{"compound": "Fe3O2(PO4)2", "space_group": "P2_1/c", "system": "at a temperature of 300 K", "method": "r2SCAN+U", "lattice contribution to the thermal conductivity parallel to a [W/m-K]": 3.1, "κ_L,b [W/m-K]": 3.2, "c-axis lattice thermal conductivity [W/m-K]": 3.2}
{"compound": "MnGaMoO6", "space_group": "P4_2nm", "system": "at a temperature of 600 K", "method": "r2SCAN+U", "κ_L [W/m-K]": 7.6, "isotopically pure lattice thermal conductivity [W/m-K]": 7.7, "lattice thermal conductivity at a crystallite size of 100 nm [W/m-K]": 5.7, "lattice thermal diffusivity α_L [mm²/s]": 2.0, "C_V/V [MJ/(m³ K)]": 3.73, "anharmonic phonon line width in % of frequency (heat-capacity-weighted average)": 3.1}
{"compound": "La4MgSi3O13", "space_group": "P6_3", "system": "at a temperature of 600 K", "method": "r²SCAN", "lattice contribution to the thermal conductivity parallel to a [W/m-K]": 1.2, "κ_L,b [W/m-K]": 1.2, "c-axis lattice thermal conductivity [W/m-K]": 1.2}
{"compound": "Cu2InBSe4", "space_group": "I-4", "system": "at 600 K", "method": "r²SCAN", "κ_L [W/m-K]": 1.6, "isotopically pure lattice thermal conductivity [W/m-K]": 1.6, "lattice thermal conductivity at a crystallite size of 100 nm [W/m-K]": 1.1, "lattice thermal diffusivity α_L [mm²/s]": 0.81, "C_V/V [MJ/(m³ K)]": 1.96, "anharmonic phonon line width in % of frequency (heat-capacity-weighted average)": 7.1}
{"compound": "In2SnTeO8", "space_group": "Cmmm", "system": "at a temperature of 600 K", "method": "r²SCAN", "κ_L [W/m-K]": 9.9, "isotopically pure lattice thermal conductivity [W/m-K]": 9.9, "lattice thermal conductivity at a crystallite size of 100 nm [W/m-K]": 6.9, "lattice thermal diffusivity α_L [mm²/s]": 3.2, "C_V/V [MJ/(m³ K)]": 3.08, "anharmonic phonon line width in % of frequency (heat-capacity-weighted average)": 2.5}
{"compound": "CoMn2O6", "space_group": "C2/m", "system": "at a temperature of 300 K", "method": "r2SCAN+U+rVV10", "lattice contribution to the thermal conductivity parallel to a [W/m-K]": 76, "κ_L,b [W/m-K]": 180, "c-axis lattice thermal conductivity [W/m-K]": 58}
{"compound": "YAsO3", "space_group": "R3m", "system": "at a temperature of 600 K", "method": "r²SCAN", "lattice contribution to the thermal conductivity parallel to a [W/m-K]": 4.1, "κ_L,b [W/m-K]": 4.1, "c-axis lattice thermal conductivity [W/m-K]": 2.8}
{"compound": "WMoTe2Se2", "space_group": "P3m1", "system": "at 300 K", "method": "r2SCAN+rVV10", "lattice contribution to the thermal conductivity parallel to a [W/m-K]": 33, "κ_L,b [W/m-K]": 33, "c-axis lattice thermal conductivity [W/m-K]": 1.6}
{"compound": "α-Na3PO4", "space_group": "P-421c", "system": "at 300 K", "method": "r²SCAN", "κ_L [W/m-K]": 1.0, "isotopically pure lattice thermal conductivity [W/m-K]": 1.0, "lattice thermal conductivity at a crystallite size of 100 nm [W/m-K]": 1.0, "lattice thermal diffusivity α_L [mm²/s]": 0.40, "C_V/V [MJ/(m³ K)]": 2.52}
{"compound": "Sr2TeI2", "space_group": "P-3m1", "system": "at 300 K", "method": "r2SCAN+rVV10", "lattice contribution to the thermal conductivity parallel to a [W/m-K]": 2.6, "κ_L,b [W/m-K]": 2.6, "c-axis lattice thermal conductivity [W/m-K]": 0.65}
{"compound": "Sr2ZnS3", "space_group": "Pnma", "system": "at a temperature of 300 K", "method": "r²SCAN", "lattice contribution to the thermal conductivity parallel to a [W/m-K]": 1.6, "κ_L,b [W/m-K]": 3.0, "c-axis lattice thermal conductivity [W/m-K]": 1.5}
{"compound": "spinel CoCr2O4", "system": "at a temperature of 600 K", "method": "r2SCAN+U", "κ_L [W/m-K]": 23, "isotopically pure lattice thermal conductivity [W/m-K]": 23, "lattice thermal conductivity at a crystallite size of 100 nm [W/m-K]": 12, "lattice thermal diffusivity α_L [mm²/s]": 6.2, "C_V/V [MJ/(m³ K)]": 3.65, "anharmonic phonon line width in % of frequency (heat-capacity-weighted average)": 1.1}
{"compound": "SrTiN2", "space_group": "P4/nmm", "system": "at a temperature of 300 K", "method": "r²SCAN", "lattice contribution to the thermal conductivity parallel to a [W/m-K]": 11, "κ_L,b [W/m-K]": 11, "c-axis lattice thermal conductivity [W/m-K]": 9.6}
{"compound": "Mg3TeO6", "space_group": "R-3", "system": "at 300 K", "method": "r²SCAN", "lattice contribution to the thermal conductivity parallel to a [W/m-K]": 8.4, "κ_L,b [W/m-K]": 8.4, "c-axis lattice thermal conductivity [W/m-K]": 8.4}
{"compound": "CuZn2GaS4", "space_group": "I-42m", "system": "at 300 K", "method": "r²SCAN", "κ_L [W/m-K]": 16, "isotopically pure lattice thermal conductivity [W/m-K]": 16, "lattice thermal conductivity at a crystallite size of 100 nm [W/m-K]": 5.4, "lattice thermal diffusivity α_L [mm²/s]": 8.3, "C_V/V [MJ/(m³ K)]": 1.95, "anharmonic phonon line width in % of frequency (heat-capacity-weighted average)": 2.3}
{"compound": "In(SeO3)F", "space_group": "P-1", "system": "at a temperature of 300 K", "method": "r²SCAN", "κ_L [W/m-K]": 2.7, "isotopically pure lattice thermal conductivity [W/m-K]": 2.7, "lattice thermal conductivity at a crystallite size of 100 nm [W/m-K]": 2.2, "lattice thermal diffusivity α_L [mm²/s]": 1.2, "C_V/V [MJ/(m³ K)]": 2.27, "anharmonic phonon line width in % of frequency (heat-capacity-weighted average)": 3.6}
{"compound": "Ni5(SeO3)4Br2", "space_group": "P-1", "system": "at a temperature of 300 K", "method": "r2SCAN+U", "κ_L [W/m-K]": 2.4, "isotopically pure lattice thermal conductivity [W/m-K]": 2.4, "lattice thermal conductivity at a crystallite size of 100 nm [W/m-K]": 1.7, "lattice thermal diffusivity α_L [mm²/s]": 1.1, "C_V/V [MJ/(m³ K)]": 2.20, "anharmonic phonon line width in % of frequency (heat-capacity-weighted average)": 2.6}
{"compound": "Na4PbO4", "space_group": "P-1", "system": "at a temperature of 300 K", "method": "r²SCAN", "κ_L [W/m-K]": 2.4, "isotopically pure lattice thermal conductivity [W/m-K]": 2.4, "lattice thermal conductivity at a crystallite size of 100 nm [W/m-K]": 1.8, "lattice thermal diffusivity α_L [mm²/s]": 1.1, "C_V/V [MJ/(m³ K)]": 2.32, "anharmonic phonon line width in % of frequency (heat-capacity-weighted average)": 3.5}
{"compound": "Ca2GeO4", "space_group": "Fddd", "system": "at 600 K", "method": "r²SCAN", "lattice contribution to the thermal conductivity parallel to a [W/m-K]": 3.2, "κ_L,b [W/m-K]": 3.9, "c-axis lattice thermal conductivity [W/m-K]": 4.2}
{"compound": "Ca3ZnON2", "space_group": "P4/mmm", "system": "at a temperature of 300 K", "method": "r²SCAN", "lattice contribution to the thermal conductivity parallel to a [W/m-K]": 9.2, "κ_L,b [W/m-K]": 9.2, "c-axis lattice thermal conductivity [W/m-K]": 9.6}
{"compound": "1T-TiTe2", "space_group": "P-3m1", "system": "at a temperature of 600 K", "method": "r2SCAN+rVV10", "remark": "metallic, and in good metals electrons carry most of the heat; by r2SCAN, their part is 8.3 W/(m K) at 300 K; the lattice part leaves out scattering by electrons, so may be too high", "lattice contribution to the thermal conductivity parallel to a [W/m-K]": 5.6, "κ_L,b [W/m-K]": 5.6, "c-axis lattice thermal conductivity [W/m-K]": 0.90}
{"compound": "Sr4MnTiO8", "space_group": "Cmmm", "system": "at 600 K", "method": "r2SCAN+U", "lattice contribution to the thermal conductivity parallel to a [W/m-K]": 4.2, "κ_L,b [W/m-K]": 3.2, "c-axis lattice thermal conductivity [W/m-K]": 4.2}
{"compound": "SrAcAl3O7", "space_group": "Cmm2", "system": "at 600 K", "method": "r²SCAN", "κ_L [W/m-K]": 2.2, "isotopically pure lattice thermal conductivity [W/m-K]": 2.2, "lattice thermal conductivity at a crystallite size of 100 nm [W/m-K]": 1.9, "lattice thermal diffusivity α_L [mm²/s]": 0.82, "C_V/V [MJ/(m³ K)]": 2.68, "anharmonic phonon line width in % of frequency (heat-capacity-weighted average)": 4.0}
{"compound": "Cu2NiMn3O8", "space_group": "R-3m", "system": "at 300 K", "method": "r2SCAN+U", "lattice contribution to the thermal conductivity parallel to a [W/m-K]": 4.8, "κ_L,b [W/m-K]": 4.8, "c-axis lattice thermal conductivity [W/m-K]": 6.3}
{"compound": "TiGeSi", "space_group": "C2/c", "system": "at a temperature of 600 K", "method": "r²SCAN", "remark": "metallic, and in good metals electrons carry most of the heat; by r2SCAN, their part is 55 W/(m K) at 300 K; the lattice part leaves out scattering by electrons, so may be too high", "κ_L [W/m-K]": 5.6, "isotopically pure lattice thermal conductivity [W/m-K]": 5.7, "lattice thermal conductivity at a crystallite size of 100 nm [W/m-K]": 4.1, "lattice thermal diffusivity α_L [mm²/s]": 2.1, "C_V/V [MJ/(m³ K)]": 2.70, "anharmonic phonon line width in % of frequency (heat-capacity-weighted average)": 1.7}
{"compound": "Se2S", "space_group": "C2", "system": "at 300 K", "method": "r2SCAN+rVV10", "κ_L [W/m-K]": 1.9, "isotopically pure lattice thermal conductivity [W/m-K]": 1.9, "lattice thermal conductivity at a crystallite size of 100 nm [W/m-K]": 1.5, "lattice thermal diffusivity α_L [mm²/s]": 1.3, "C_V/V [MJ/(m³ K)]": 1.49, "anharmonic phonon line width in % of frequency (heat-capacity-weighted average)": 2.9}
{"compound": "NiPtF6", "space_group": "P-31c", "system": "at 300 K", "method": "r2SCAN+U", "κ_L [W/m-K]": 8.2, "isotopically pure lattice thermal conductivity [W/m-K]": 8.2, "lattice thermal conductivity at a crystallite size of 100 nm [W/m-K]": 5.6, "lattice thermal diffusivity α_L [mm²/s]": 2.9, "C_V/V [MJ/(m³ K)]": 2.85, "anharmonic phonon line width in % of frequency (heat-capacity-weighted average)": 1.9}
{"compound": "Ba2SiSe4", "space_group": "P2_1/m", "system": "at a temperature of 300 K", "method": "r2SCAN+rVV10", "κ_L [W/m-K]": 0.85, "isotopically pure lattice thermal conductivity [W/m-K]": 0.87, "lattice thermal conductivity at a crystallite size of 100 nm [W/m-K]": 0.70, "lattice thermal diffusivity α_L [mm²/s]": 0.65, "C_V/V [MJ/(m³ K)]": 1.30, "anharmonic phonon line width in % of frequency (heat-capacity-weighted average)": 2.8}
{"compound": "Mg2Si5N8", "space_group": "Cc", "system": "at a temperature of 600 K", "method": "r²SCAN", "lattice contribution to the thermal conductivity parallel to a [W/m-K]": 5.1, "κ_L,b [W/m-K]": 3.8, "c-axis lattice thermal conductivity [W/m-K]": 6.3}
{"compound": "NaSr3NbO6", "space_group": "R-3c", "system": "at a temperature of 300 K", "method": "r²SCAN", "κ_L [W/m-K]": 3.9, "isotopically pure lattice thermal conductivity [W/m-K]": 3.9, "lattice thermal conductivity at a crystallite size of 100 nm [W/m-K]": 2.8, "lattice thermal diffusivity α_L [mm²/s]": 1.6, "C_V/V [MJ/(m³ K)]": 2.38, "anharmonic phonon line width in % of frequency (heat-capacity-weighted average)": 2.6}
{"compound": "phenakite-type Li2SeO4", "system": "at a temperature of 300 K", "method": "r²SCAN", "lattice contribution to the thermal conductivity parallel to a [W/m-K]": 3.5, "κ_L,b [W/m-K]": 3.5, "c-axis lattice thermal conductivity [W/m-K]": 5.6}
{"compound": "Na3SbSe3", "space_group": "P2_13", "system": "at a temperature of 300 K", "method": "r2SCAN+rVV10", "κ_L [W/m-K]": 0.54, "isotopically pure lattice thermal conductivity [W/m-K]": 0.54, "lattice thermal conductivity at a crystallite size of 100 nm [W/m-K]": 0.48, "lattice thermal diffusivity α_L [mm²/s]": 0.34, "C_V/V [MJ/(m³ K)]": 1.58, "anharmonic phonon line width in % of frequency (heat-capacity-weighted average)": 7.0}